Simulation summary

Calculations on a (101) slab of BiCa$_2$ (I4/mmm) (top layer half a plane of Ca, then Ca and Bi) with r2SCAN+rVV10 yield a surface energy of 0.7 J/m². Calculations on the (311) surface of TiGe2O6 (Pbcn) with r²SCAN yield a surface energy of 1.2 J/m². Calculations on a (11$\bar{2}$0) slab of GaNi$_4$Zr$_4$Ge$_2$As (R3m) (without spin polarization) with r²SCAN yield a surface energy of 2.0 J/m². With r2SCAN+rVV10, we obtain for a (100) slab of AlGaAg$_2$S$_4$ (I$\bar{4}$) a surface energy of 1.0 J/m². With r²SCAN, we obtain for a (211) slab of V$_4$Zn$_3$NdO$_{12}$ (Im$\bar{3}$) a surface energy of 1.2 J/m². With r2SCAN+rVV10, we obtain for a (001) slab of In$_2$Cu$_2$Se$_3$S (C2) a surface energy of 0.6 J/m². Calculations on a (01$\bar{1}$3) slab of Ti$_4$AlBe$_3$N$_7$ (P3m1) with PBEsol yield a surface energy of 1.7 J/m². With r2SCAN+rVV10, we obtain for the (110) surface of SnSiS3 (C2/m) (remark: perhaps lowered by a distortion) a surface energy of 0.3 J/m². With r²SCAN, we obtain for a (001) slab of AlGaSb$_2$ (P$\bar{4}$m2) a surface energy of 0.7 J/m². Calculations on a (001) slab of alpha-silver metavanadate (5.3-Å-thick slab) with r2SCAN+D3(BJ) (remark: doubtful: it includes the strain energy of another functional's geometry) yield a surface energy of 0.6 J/m². Calculations on the (100) surface of Bi14Mo5O36 (C2) with r²SCAN yield a surface energy of 0.4 J/m². With r²SCAN, we obtain for a (001) slab of Ba$_2$GeO$_4$ (barium orthogermanate) (P2$_1$/c) a surface energy of 0.7 J/m². With r²SCAN, we obtain for a (101) slab of NbTa$_7$Rh$_8$Sr$_{16}$O$_{48}$ (I4/m) (remark: may be polar) a surface energy of 1.7 J/m². Calculations on the (001) surface of C4H4N2 (Pnnm) with r2SCAN+rVV10 yield a surface energy of 0.2 J/m². Calculations on the (10-11) surface of YPd2B (P6222) with r²SCAN yield a surface energy of 1.7 J/m². With r2SCAN+rVV10, we obtain for a (0001) slab of AlGeTe$_3$ (P$\bar{3}$1m) a surface energy of 0.1 J/m². With r²SCAN, we obtain for the (100) surface of Ti4(CN2)N4 (Immm) a surface energy of 0.8 J/m². With r²SCAN, we obtain for a (100) slab of Ga$_2$Zn$_3$IrNi$_6$ (Pmmm) (without spin polarization) a surface energy of 1.8 J/m². Calculations on a (0001) slab of Mg$_2$CaAs$_2$ (P$\bar{3}$m1) with r2SCAN+rVV10 yield a surface energy of 0.8 J/m². Calculations on a (111) slab of NiVGe (Pnma) (without spin polarization) with PBEsol yield a surface energy of 2.0 J/m². Calculations on a (11$\bar{2}$0) slab of Zn$_2$NiTi$_3$ (P$\bar{3}$m1) with r2SCAN+rVV10 yield a surface energy of 2.0 J/m². With r2SCAN+rVV10, we obtain for the (102) surface of NaInS2 (I-42d) a surface energy of 0.6 J/m². With r2SCAN+rVV10, we obtain for a (20$\bar{1}$) slab of CdPbBr$_4$ (P2/c) a surface energy of 0.3 J/m². Calculations on a (10$\bar{1}$0) slab of Nb$_3$Ti$_3$GeSi$_2$ (P$\bar{6}$2m) (17.7-Å-thick slab) with r²SCAN yield a surface energy of 2.6 J/m². Calculations on a (100) slab of ZnCd$_2$Te$_2$Se (Cmc2$_1$) (top layer CdTe, then ZnSe) with r2SCAN+rVV10 yield a surface energy of 0.4 J/m². Calculations on a (11$\bar{3}$) slab of double perovskite RhZnLa$_2$O$_6$ (top layer O, then 3 O) with r²SCAN yield a surface energy of 1.3 J/m². Calculations on the (331) surface of Zr6Pd7Al16 (Fm-3m) with r²SCAN yield a surface energy of 1.8 J/m². With r²SCAN, we obtain for a (111) slab of inverse perovskite InLa$_3$O a surface energy of 1.0 J/m². With r²SCAN, we obtain for a (12$\bar{3}$8) slab of Os$_2$WNb$_5$ (R$\bar{3}$m) a surface energy of 3.0 J/m². Calculations on a (100) slab of half-Heusler RhTiSb (top layer half a plane of Rh, then TiSb) with r²SCAN yield a surface energy of 1.8 J/m². Calculations on a (02$\bar{2}$1) slab of Na$_3$SbTeSe$_3$ (R3m) with r2SCAN+rVV10 (remark: may be polar) yield a surface energy of 0.5 J/m². Calculations on the (112) surface of MoMn2B4 (Immm) with r²SCAN yield a surface energy of 2.0 J/m².